{"formula": "ordered Hf₀.₅Zr₀.₅O₂", "sg": "I4₁md", "case": "temperature: 300 K", "xc": "r2SCAN", "κ_ph [W m⁻¹ K⁻¹]": 3.0, "lattice thermal conductivity κ_pure of isotopically pure material [W m⁻¹ K⁻¹]": 3.0, "lattice thermal conductivity at a grain size of 100 nm [W m⁻¹ K⁻¹]": 2.9, "lattice thermal diffusivity (D_lat) [mm²/s]": 1.1, "constant-volume heat capacity [MJ/(m³ K)]": 2.81, "C_v-weighted anharmonic phonon linewidth as % of frequency": 6.9}
{"formula": "Mo3Cr5", "sg": "P4/mmm", "xc": "PET-OMat-S (machine-learned potential)", "remark": "without LO-TO splitting", "maximum zone-center phonon frequency (no LO-TO splitting) [cm^-1]": 303}
{"formula": "cubic La₄P₆Rh₇", "sg": "Im-3m", "xc": "r2SCAN", "3p orbital population per P atom (occupied states)": 3.5, "occupied P 3p band center relative to the Fermi level [eV]": -4.27}
{"formula": "C2/m Pt3Si(10-1) on Pa-3 FeS2(100)", "xc": "r2SCAN+rVV10", "remark": "this method failed a lab check: work of separation", "work of separation [J m⁻²]": 1.61}
{"formula": "trigonal Ge₃SeTe₂", "sg": "P3m1", "xc": "HSE06 + spin-orbit coupling", "undoped electrical conductivity over relaxation time at 600 K [×10¹⁸ per Ω m s]": 0.041, "undoped electrical conductivity over relaxation time at 900 K [×10¹⁸ per Ω m s]": 0.48}
{"formula": "orthorhombic Mo₃Nb₄Ti", "sg": "Pmmm", "xc": "r2SCAN", "Bader volume averaged over Ti sites [Å³]": 11.7, "Bader volume averaged over Nb sites [Å³]": 16.5, "Bader volume averaged over Mo sites [Å³]": 19.0}
{"formula": "CsBrI2", "sg": "R-3m", "xc": "vdW-DF-cx", "calculated E_gap [eV]": 1.30}
{"formula": "cubic ordered Cd₀.₇₅Zn₀.₂₅S", "sg": "P-43m", "case": "S_Cd defect", "xc": "r2SCAN with HSE06 band edges", "remark": "further charges may be stable", "number of unpaired electrons (q = +2)": 0.00, "number of unpaired electrons (q = +1)": 1, "number of unpaired electrons (q = 0)": 0.00, "number of unpaired electrons (q = -2)": 0.00}
{"formula": "cubic Mg₂₃SiY₆", "sg": "Fm-3m", "xc": "r2SCAN", "Bader volume averaged over Y sites [Å³]": 21.2, "Bader volume averaged over Mg sites [Å³]": 24.6, "Bader volume averaged over Si sites [Å³]": 37.2}
{"formula": "tetragonal O₈SiZr₃", "sg": "I-42m", "case": "Hᵢ defect, in the growth environment that most promotes this defect", "xc": "r2SCAN with HSE06 band edges", "energy of formation for net charge +1 with the electron chemical potential at the VBM [eV]": -1.70, "energy of formation for net charge -1 with the electron chemical potential at the VBM [eV]": 6.56}
{"formula": "monoclinic AuPd₃Sn", "sg": "C2/c", "xc": "r2SCAN", "density of states at the Fermi level with spin-orbit coupling [per eV per atom]": 0.39}
{"formula": "scheelite GeHfO₄", "xc": "a fit to the RPA's screening (on r2SCAN's bands)", "range-separation parameter [Å⁻¹]": 1.52}
{"formula": "orthorhombic Ge₄La₃Ni₂Rh₂", "sg": "Immm", "xc": "r2SCAN", "Drude plasma frequency [eV]": 2.68, "root-mean-square Fermi velocity [×10⁵ m/s]": 3.11, "ρλ [×10⁻¹⁶ Ω m²]": 23.6, "lowest free-carrier plasma energy [eV]": 2.33, "maximum Drude plasma frequency [eV]": 2.98, "ρλ product along the best axis [×10⁻¹⁶ Ω m²]": 18.4}
{"formula": "CdPSe₃/MoTe₂ vdW heterojunction", "xc": "r2SCAN+rVV10", "areal binding energy [meV/Å²]": 14.8, "interfacial distance [angstrom]": 3.73, "interface dipole energy [eV]": -0.0182}
{"formula": "MgZnGeO4", "sg": "P4122", "xc": "r2SCAN", "effective longitudinal optical phonon frequency [meV]": 80}
{"formula": "Mg2Nb2O7", "sg": "C2/m", "xc": "r2SCAN", "elastic stiffness C44 [GPa]": 23.7, "elastic stiffness C55 [GPa]": 27.9, "elastic stiffness C66 [GPa]": 14.1, "elastic stiffness C15 [GPa]": 17.9, "elastic stiffness C25 [GPa]": 2.8, "elastic stiffness C35 [GPa]": -4.0}